DFT results

With PBEsol, we obtain for Ga2NAs (R3m) a volume of the conventional unit cell (hexagonal axes, Z = 3) of 199.7 Å³. With r2SCAN+rVV10, we obtain for Fr$_2$Ac$_3$SbPo$_4$ (R-3m) a volume of the conventional unit cell (hexagonal axes, 30 atoms) of 1407 Å³ and a volume per atom of 46.91 Å³. With r2SCAN+rVV10, we obtain for TlPb$_2$BiO$_4$ (P4mm) a unit cell volume of 159.2 Å³, a number of formula units Z of 1 and a volume per atom of 19.90 Å³. Calculations on RuPt$_4$NiSi$_4$ (Amm2) with HSE06 yield a unit-cell volume (Z = 2) of 281.6 Å³ and a volume per atom of 14.08 Å³. With LDA, we obtain for Cd$_2$HgS$_3$ (P3m1) a unit-cell volume (6 atoms) of 144.4 Å³ and a volume per atom of 24.07 Å³. Calculations on Ge3TeSe2 (P3m1) with r2SCAN+D4 yield a volume of the conventional unit cell (Z = 1) of 148.4 Å³. With PET-OMat-S (machine-learned potential), we obtain for CuPdAu$_2$In (P3m1) a volume of the unit cell (Z = 1) of 93.08 Å³ and a volume per atom of 18.62 Å³. Calculations on Pd4AgCuAl2 (R-3m) with EAM (force field) yield a unit cell volume (hexagonal axes, Z = 3) of 368.5 Å³.